Simulation summary

When tetragonal Er2Mg (#139) is calculated with MACE-MPA-0 (machine-learned potential), the cell volume (Z = 2) is 168.4 Å³.
We ran r2SCAN+D4 on orthorhombic AlGaSb2 (#31) and found that its unit cell volume is 230.5 Å³ and its number of formula units Z is 2.